{"formula": "orthorhombic Ag₂CdS₄Si", "sg": "Pmn2₁", "xc": "DFT-r2SCAN", "S_vib(50 K) [J/(mol K)]": 54.4, "S_vib(100 K) [J/(mol K)]": 116.0, "S_vib(200 K) [J/(mol K)]": 211.2, "S_vib(298 K) [J/(mol K)]": 279.2, "S_vib(600 K) [J/(mol K)]": 410.4, "S_vib(1000 K) [J/(mol K)]": 510.4}